DFT results

1. CaNiO3 [Cmcm]: a fit to the RPA's screening (on r²SCAN's bands) inverse range of the screening 1.43 Å⁻¹
2. RbBiO2 [Pbcm]: a fit to the RPA's screening (on r²SCAN's bands) inverse range of the screening 1.25 Å⁻¹
3. NaCuAl2Te4 [I-4]: a fit to the RPA's screening (on r²SCAN's bands) inverse range of the screening 1.12 Å⁻¹
4. CsPbI3 (cesium lead iodide) [Pnma]: a fit to the RPA's screening (on r²SCAN's bands) inverse range of the screening 1.13 Å⁻¹